{"compound": "SnIrTe", "space_group": "P21, No. 4", "method": "r²SCAN", "volume [Å³/atom]": 22.7}
{"compound": "BaCa2LaCo", "space_group": "P4/mmm, No. 123", "method": "r²SCAN", "volume [Å³/atom]": 37.3}
{"compound": "Nb4V2C3P3", "space_group": "C2/c", "method": "r²SCAN", "volume [Å³/atom]": 12.8}
{"compound": "ZrPtGa", "space_group": "P63/mmc, No. 194", "system": "+0.75% uniaxial strain along [11-20]", "method": "HSE06", "volume [Å³/atom]": 17.2}